Simulation summary

crystal; symmetry; case; method; H* adsorption energy ΔE_ads (hybrid DFT, HSE06+D4) [eV]; Cl* adsorption energy ΔE_ads (hybrid DFT, HSE06+D4) [eV]; HSE06-D4 adsorption energy of H relative to that of Cl [eV]
Mo2Ga2C; P63/mmc; (0001) surface; the study of adsorption in HSE06+D4 (starting from r2SCAN's structures); -0.66; -1.76; 1.10